InCdLa2 in Fm-3m | r²SCAN | unit cell volume (Z = 4) 493.9 Å³
CuBS2 in I-42d | r²SCAN+rVV10 | conventional cell volume (16 atoms) 222.9 Å³